We ran r2SCAN meta-GGA on Cr3SiB4 [Pmmm, orthorhombic] and found that its volume is 8.3 Å³ per atom.
We ran PET-MAD-S 1.6+D3(BJ) (machine-learned potential) on CsInZnF6 [P312] and found that its volume is 18.9 Å³ per atom.
We ran r2SCAN meta-GGA on Ba2Pt12Ga7 [P-6, hexagonal] and found that its electrons per atom (filled shells, Ga 4p) is 2.2 and its band centre from the Fermi level (filled shells, Ga 4p) is -4.10 eV.
When rhombohedral FeF3 [R-3c] is calculated with r2SCAN+U, the highest phonon frequency is 661 cm-1, the highest longitudinal phonon frequency at gamma is 661 cm-1, the mean phonon frequency is 294 cm-1, the Debye temperature of the mean phonon frequency is 564 K, the widest phonon gap is 63 cm-1 and the zero point energy is 54.7 meV/atom.
We ran r2SCAN meta-GGA on PbTiO3 (lead titanate) [Cc, monoclinic] and found that its electron density of states mass is 1.1 m_e, its effective density of conduction states at 300 K is 2.8e+19 per cm³, its distance to the next conduction band is 0.30 eV, its hole mass is 2.4 m_e, its hole density of states mass is 11 m_e and its effective density of valence states at 300 K is 8.7e+20 per cm³.
We ran r2SCAN+rVV10 on La7PdCl12 [P-1, triclinic] and found that its nearest neighbours (La–Pd) is 2.65 Å and its nearest neighbours (La–Cl) is 2.82 Å.
When KCeAuS3 [Cmcm, orthorhombic] is calculated with HSE06 hybrid DFT, the calculated least direct gap is 1.95 eV, the calculated band gap with spin-orbit coupling is 1.64 eV and the calculated least direct gap with spin-orbit coupling is 1.77 eV.
When LiLa2VO6 [P-1, triclinic] is calculated with r2SCAN meta-GGA, the elastic constant (C11) is 182 GPa, the elastic constant (C12) is 62.4 GPa, the elastic constant (C13) is 66.5 GPa, the elastic constant (C22) is 189 GPa, the elastic constant (C23) is 67.4 GPa and the elastic constant (C33) is 183 GPa.
We ran HSE06+D3(BJ) on HfVPt2Se8 [P2/m, monoclinic] (spins alternating (001) planes) and found that its calculated band gap is 0.00 eV.
When CsRbLiInH6 [P3m1, trigonal] is calculated with DFT (PBEsol), the lowest optical phonon at the zone centre (negative if imaginary) is 45.03 cm⁻¹, the mean electronic relative permittivity is 3.776, the long-wavelength refractive index (mean over directions) is 1.943 and the birefringence (extraordinary less ordinary index) is 0.079.
When NaTi2Ge2NOF18 [P-1, triclinic] is calculated with r2SCAN meta-GGA, the net magnetic moment is 0.00 μB per atom.
When interstitial H in rhombohedral bismuth triiodide [R-3, rhombohedral] (in the growth that favours it most) is calculated with r2SCAN+rVV10 with HSE06 band edges (remark: further charges may be stable), the formation energy with Fermi level in mid gap is 1.71 eV.
We ran r2SCAN meta-GGA on the (20-1) facet of ZnHf2Zr3Ta2O16 [P2_1, monoclinic] and found that its surface energy is 1.35 J/m².
We ran HSE06 hybrid DFT on PtNi2CuCo4 [P4mm, tetragonal] (remark: doubtful: the cell isn't fully relaxed) and found that its density of states within about 0.2 eV of the Fermi level is 0.378 states/eV per atom, its spin polarisation near the Fermi level is -43.56 % and its largest spin moment on one atom is 2.335 μB.
When Ta5VN6 [P-6, hexagonal] is calculated with PET-OMAD-S (machine-learned potential), the lowest optical phonon at the zone centre (negative if imaginary) is 156.1 cm⁻¹.
We ran r2SCAN+rVV10 on tetragonal TiRh and found that its cohesive energy is 6.16 eV per atom.
We ran r2SCAN meta-GGA on RaSiO3 [P2_12_12_1, orthorhombic] and found that its mean electron effective mass is 0.39 electron masses.
We ran r2SCAN+rVV10 on the 121Sb Mössbauer spectrum of SbI2Br3Cl6 [C2/m] and found that its isomer shift against InSb (Sb) is 4.72 mm/s, its quadrupole coupling (Sb) is 1.64 mm/s, its field gradient Vzz (Sb) is -3.74 ×10²¹ V/m² and its field gradient's asymmetry (Sb) is 0.08.
We ran HSE06 hybrid DFT on RbLiZrTe3 [P2_1/m, monoclinic] and found that its calculated band gap is 0.95 eV.
When Li4PtTiO6 [C2, monoclinic] is calculated with r2SCAN meta-GGA, the calculated least direct gap with spin-orbit coupling is 2.61 eV.
We ran r2SCAN meta-GGA on YNi5 [P6/mmm, hexagonal] and found that its compliances at 0 K (S11 + S12) is 3.29 1/TPa, its compliances at 0 K (S13) is -1.03 1/TPa and its compliances at 0 K (S33) is 3.83 1/TPa.
When NaCdAuTe2 [Pccm, orthorhombic] is calculated with r2SCAN shifted to the HSE06 gap + spin-orbit coupling, the refractive index at long wavelengths is 2.75, the electronic permittivity is 7.54, the refractive index at 589 nm is 3.14, the birefringence at long wavelengths is 0.364, the birefringence at 589 nm is 0.553 and the onset of direct absorption at 1 per μm is 2.36 eV.
When La2NiSn2 [C2/m, monoclinic] is calculated with r2SCAN meta-GGA, the interband ε2 (0.5 eV) is 42, the interband ε2 (0.75 eV) is 29, the interband ε2 (1 eV) is 26, the interband ε2 (1.25 eV) is 22, the interband ε2 (1.5 eV) is 17 and the interband ε2 (2 eV) is 15.
We ran DFT (PBEsol) on ScSbS2 [P1, triclinic] and found that its transverse speed of sound in a polycrystal is 2.016 km/s and its elastic Debye temperature is 232.9 K.